With DFT-HSE06, we obtain for tetragonal Li2CuScO4 (I-4m2, No. 119) a magnitude of the largest Cu magnetic moment within atomic spheres of 0.96 μB and a magnitude of the largest O magnetic moment within atomic spheres of 0.10 μB. Calculations on triclinic Na2AsPS4 (P1, No. 1) (-1% [001] uniaxial strain) with DFT-PBEsol yield a lowest zone-center optical phonon frequency (negative if imaginary) of 57.54 cm-1, an average ε∞ of 5.779 and a long-wavelength index of refraction (isotropic average) of 2.404. Calculations on the (10-10) surface of Y2RhSi3 (P63/mmc) (ending in half a plane of Y over Y) with DFT-r2SCAN yield a γ_surf of 1.83 J m-2. Calculations on a (110)-oriented cubic ScRhCoIn surface (F-43m, No. 216) (slab thickness = 8.8 Å) with r2SCAN+rVV10 yield a theoretical VBM–CBM gap of 0.00 eV. With DFT-PBEsol, we obtain for W-site Sr (SrW) in chi-WCo3 (1 out of 6) a unit cell dimension a of 5.097 Å, a unit-cell parameter c of 4.093 Å, a doped-site bond distance d_avg, averaged over the 12 nearest neighbours of 2.641 Å and a change in cell volume per atom of 3.262 %. With DFT-PBEsol, we obtain for tetragonal Ir2CdAl (P4/mmm, No. 123) a lowest zone-center optical phonon frequency (negative if imaginary) of 99.08 cm-1. With r2SCAN with spin–orbit coupling, we obtain for tetragonal Mg2Co2Ga (P4/mbm, No. 127) an orbital contribution to the Co magnetic moment with spins oriented along the c axis of 0.056 μB and a m_orb(Co) for M ∥ a of 0.057 μB. Calculations on monoclinic YSiSe3 (P2_1/c, No. 14) with r2SCAN with spin–orbit coupling yield a spin splitting ΔEVB of 0.00 meV, a linear spin-splitting coefficient for holes of 0.00 eV Å, a CB spin splitting of 0.00 meV and a conduction-band spin-splitting constant α of 0.00 eV Å. With r2SCAN+rVV10, we obtain for a-Ta0.38Ga0.26Ti0.22Si0.14O2.06 (remark: a learned potential made the glass) a Cahill-Pohl lower limit to the thermal conductivity at 300 K of 0.87 W m-1 K-1, a Cahill-Pohl minimum thermal conductivity at high temperature of 0.96 W m-1 K-1, a longitudinal sound velocity vl of 4.66 km/s and a shear wave velocity of 2.51 km/s. Calculations on CsRbAu2Cl2F4 (Cm) with DFT-r2SCAN (remark: doubtful) yield a hole effective mass (harmonic mean over directions) of 3.027 m_0. With r2SCAN+rVV10, we obtain for triclinic C17H17N3OS (P-1, No. 2) a S quadrupolar coupling constant CQ (absolute value) of 27.1 MHz and a position of the highest-frequency peak in the sulfur NQR spectrum of 14.4 MHz. Calculations on WMoS4 (Cmm2) with DFT-r2SCAN yield a powder d_eff of 9.31 pm/V, a maximum second-order NLO coefficient d for co-polarized fundamental and SH waves of 15.1 pm/V and a Miller coefficient of 0.009 pm/V. With PBEsol+DMFT, we obtain for tetragonal NiPtPd4Au2 (I4/mmm, No. 139) a largest long-lived d-shell local moment in the paramagnetic state of 0.720 μB and a max. instantaneous d moment of 1.048 μB. Calculations on orthorhombic SrSc2S4 (Cmcm, No. 63) with DFT-r2SCAN yield a Sc quadrupolar coupling constant CQ (absolute value) of 14.5 MHz and a position of the highest-frequency peak in the scandium NQR spectrum of 3.06 MHz. Calculations on hexagonal Ca2Ni12Si7 (P-6, No. 174) with DFT-r2SCAN yield an Im ε_inter at ħω = 3 eV of 9.9 and an Im ε_inter at ħω = 5 eV of 7.6. With DFT-r2SCAN, we obtain for Rh5Al6 (Immm) an E_form of -1.06 eV per atom. With DFT-HSE06, we obtain for O-site C complexed with In-site Ga (CO–GaIn) in c-indium(III) oxide (remark: C_O–Ga_In(+6) may not be converged) a M_tot (q = +6) of 0 μB. Calculations on tetragonal Hf2RhAu3 (P4mm, No. 99) (-1% [110] uniaxial strain) with DFT-PBEsol yield a cell volume per atom of 17.3 Å3/atom. Calculations on trigonal Ba3FeSn2O9 (P-3m1, No. 164) with r2SCAN+U yield a modulus of the Fe atomic spin moment with SO coupling of 3.68 μB and a total spin mag. moment incl. SO coupling of 4.00 μB per formula unit. Calculations on rhombohedral CaPd2Ga (R-3m, No. 166) with DFT-r2SCAN yield an avg. Bader charge (Ca) of 1.41 e, an avg. Bader charge (Pd) of -0.83 e and an avg. Bader charge (Ga) of 0.25 e. Calculations on tetragonal Ta4WC4 (I4/m, No. 87) with DFT-r2SCAN yield a crystallographic density Dx of 14.88 g cm⁻³, a cohesive energy of 8.39 eV per atom and an electronic DOS g(EF) of 0.231 per eV per atom. Calculations on rhombohedral Cs3Sm3NpS8 (R-3m, No. 166) with DFT-HSE06 (remark: 4f levels left out) yield a theoretical VBM–CBM gap of 2.89 eV. Calculations on tetragonal Ba3V2O7 (I4/mmm, No. 139) with r2SCAN+U yield a net magnetic moment μ of 0.00 μ_B/atom. With DFT (LDA), we obtain for Co-site Sn (SnCo) in fluorite-type cobalt disilicide (1 out of 8) (remark: doubtful: it includes the strain energy of another functional's geometry) an energy of substitution of 4.37 eV. With DFT-r2SCAN, we obtain for C36 TaCo2 (remark: the magnetic order is undecided) a net magnetic moment μ of 1.07 μ_B/atom. With DFT-PBEsol, we obtain for NbRu3 (Pmm2) a cell volume per atom of 14.3 Å3/atom. Calculations on tetragonal SrRh2GeP (I4mm, No. 107) with DFT-r2SCAN yield a ρλ along the worst axis of 21.8 ×10⁻¹⁶ Ω m². With DFT-r2SCAN, we obtain for trigonal ScRh3Sn2 (P-3m1, No. 164) an electric field gradient Vzz at Sc of -2.00 ×10²¹ V/m², an electric field gradient asymmetry η at the scandium nucleus of 0.00, a Sc quadrupolar coupling constant CQ (absolute value) of 10.7 MHz, a position of the highest-frequency peak in the scandium NQR spectrum of 2.28 MHz, an electric field gradient Vzz at Sn of 6.34 ×10²¹ V/m² and an electric field gradient asymmetry η at the tin nucleus of 0.00. Calculations on a Bi2Te2Se/HfSSe van der Waals heterostructure with r2SCAN+rVV10 yield an areal binding energy of 13.8 meV Å⁻², an interface spacing of 3.52 Å and a dipole-induced potential step at the interface of -0.0845 eV. Calculations on orthorhombic Cs4ZnBi2 (C222_1, No. 20) with r2SCAN+rVV10 yield a first-neighbor distance r(Zn–Bi) of 2.55 Å, a first-neighbor distance r(Cs–Bi) of 3.82 Å and a first-neighbor distance r(Cs–Zn) of 3.82 Å. Calculations on a neutral O vacancy (VO) in monoclinic Sr2CaUO6 (P2_1/c, No. 14) with DFT-r2SCAN yield a vacancy-induced change in total magnetic moment of 2 μB. With DFT-r2SCAN, we obtain for laurionite-type strontium hydroxide iodide a conduction-band effective mass along b of 0.28 m_0, an electron effective mass me* along the a direction of 0.35 m_0 and an electron effective mass along c of 0.37 m_0.